r2SCAN predicts that tetragonal Ga5SrSi in P4/mmm has a magnetic moment per formula unit of 0.00 μB.
v2-sregTM gives MoMn3Pd12 in P4/mmm a magnetic moment per formula unit of 14.15 μB.
r2SCAN gives tetragonal Co2YSi2 in I4/mmm a magnetic moment per formula unit of 0.00 μB.
r2SCAN+rVV10 predicts that cubic IrHo in Pm-3m (remark: in its own antiferromagnetic order; 4f moments left out) has a magnetic moment per formula unit of 0.00 μB.
r2SCAN gives monoclinic Y2Ge3N4 in P21/c a magnetic moment per formula unit of 0.00 μB.
r2SCAN gives trigonal K2NpP2O8 in P-3 a magnetic moment per formula unit of 0.00 μB.
PBE predicts that cubic ZnPd2Lu in Fm-3m has a magnetic moment per formula unit of 0.00 μB.
PBE gives trigonal TaBiSrO6 in P312 a magnetic moment per formula unit of 0.00 μB.
r2SCAN predicts that orthorhombic Pd2Y in Imma has a magnetic moment per formula unit of 0.00 μB.
r2SCAN gives hexagonal Ca9Sb2B3O9As in P63/mmc a magnetic moment per formula unit of 0.00 μB.
r2SCAN gives rhombohedral GaNiGe in R-3m a magnetic moment per formula unit of 0.00 μB.
r2SCAN predicts that orthorhombic AlPtCe in Pnma has a magnetic moment per formula unit of 1.11 μB.
r2SCAN predicts that BaMo2(PO4)3 in R-3c has a magnetic moment per formula unit of 5.00 μB.
r2SCAN+rVV10 gives triclinic LaSr12Ba4SbS16 in P-1 a magnetic moment per formula unit of 0.00 μB.
r2SCAN+rVV10 predicts that tetragonal InMg4LiO6 in P4/nmm has a magnetic moment per formula unit of 0.00 μB.
r2SCAN gives monoclinic Ru2Y5 in C2/c a magnetic moment per formula unit of 0.00 μB.
PBE gives tetragonal NbMnBa2O6 in I4/mmm a magnetic moment per formula unit of 0.00 μB.
r2SCAN+rVV10 predicts that antiperovskite Sr3SbN in Pm-3m has a magnetic moment per formula unit of 0.00 μB.
r2SCAN gives orthorhombic PtNi2Fe4 in Cmmm a magnetic moment per formula unit of 13.46 μB.
r2SCAN predicts that tetragonal CaCdBeSeO4F4 in I-4m2 has a magnetic moment per formula unit of 0.00 μB.
r2SCAN+rVV10 predicts that orthorhombic MnCd2O4 in Pbam has a magnetic moment per formula unit of 0.00 μB.
HSEsol gives Heusler Co2MnSb in Fm-3m a magnetic moment per formula unit of 6.01 μB.
r2SCAN gives PrB4 in P4/mbm (remark: 4f moments left out) a magnetic moment per formula unit of 0.00 μB.
LDA predicts that tetragonal Co2Si3 in P-4c2 has a magnetic moment per formula unit of 0.00 μB.